DFT results

GaCo2Y in Pmma, No. 51 by r²SCAN => volume per atom 16.5 A^3/atom
VTa3B8 in P6/mmm, No. 191 by r²SCAN => compression modulus 290 GPa